Calculated properties

r2SCANh predicts that Ba12Sr4Ti15SnO48 (R3m) has a computed Eg^SOC of 3.64 eV, a ρ_calc of 5.89 g/cm3 and an energy above the lowest-energy combination of other phases of 6 meV per atom. r2SCAN predicts that ZrCoSn (Pnma) has a computed Eg^SOC of 0.00 eV. HSE06 predicts that a random alloy of Hg0.886Zn0.114Se (F-43m) has a computed Eg^SOC of 0.00 eV and a computed bowing parameter b of the energy gap of 0.29 eV. r2SCAN gives CrCuAu6 (P4/mmm) a computed Eg^SOC of 0.00 eV. r2SCAN gives Sc5Pt2Au2 (Cmce) a computed Eg^SOC of 0.00 eV. HSE06 gives ScAuGe (P6_3mc) a computed Eg^SOC of 0.00 eV. r2SCAN predicts that Hf2ZrTaN (P4/mmm) has a computed Eg^SOC of 0.00 eV. r2SCAN predicts that PdRhTe (P2_1/m) has a computed Eg^SOC of 0.00 eV. r2SCAN gives YIrIn (P-62m) a computed Eg^SOC of 0.00 eV. r2SCAN gives FePdAu (Cmcm) a computed Eg^SOC of 0.00 eV. r2SCAN+rVV10 predicts that Sb2S (P-3m1) has a computed Eg^SOC of 0.00 eV. r2SCAN predicts that K5Hg3F12 (P-62m) has a computed Eg^SOC of 0.00 eV. r2SCAN gives Cu3Au-type HfRh3 a computed Eg^SOC of 0.00 eV. In the lab, it shows a band gap of 0 eV (Cu3Au type, a metal, no gap). r2SCAN predicts that ScMg4Hf (P4/mmm) has a computed Eg^SOC of 0.00 eV. r2SCAN gives WGa4 (Im-3m) a computed Eg^SOC of 0.00 eV. HSE06 gives Sr6Sn2Si (P-62m) a computed Eg^SOC of 0.00 eV.